{"compound": "C10H4F2O2Te", "space_group": "Pnma", "method": "rVV10", "electron band mass [mₑ]": 2.36}
{"compound": "monoclinic Ba3Si3ON5Cl", "space_group": "Cc", "method": "r2SCAN meta-GGA", "electron band mass [mₑ]": 0.67}